First-principles data

[a dielectric-dependent hybrid+SOC] junction between BaTiO₃ and AgNb₀.₂₅Sb₀.₇₅O₃ on a (001) SrTiO₃ substrate (remark: this method failed a lab check: barrier for electrons): CBO (AgNb₀.₂₅Sb₀.₇₅O₃ relative to BaTiO₃) = -0.677 eV
[HSE06+SOC] junction between In₀.₅₆₂₅Ga₀.₄₃₇₅As and InAs₀.₄₃₇₅P₀.₅₆₂₅ on a (001) InAs substrate: CBO (InAs₀.₄₃₇₅P₀.₅₆₂₅ relative to In₀.₅₆₂₅Ga₀.₄₃₇₅As) = 0.195 eV, VBO (In₀.₅₆₂₅Ga₀.₄₃₇₅As relative to InAs₀.₄₃₇₅P₀.₅₆₂₅) = 0.284 eV, calculated band gap of In₀.₅₆₂₅Ga₀.₄₃₇₅As = 0.208 eV, calculated band gap of InAs₀.₄₃₇₅P₀.₅₆₂₅ = 0.687 eV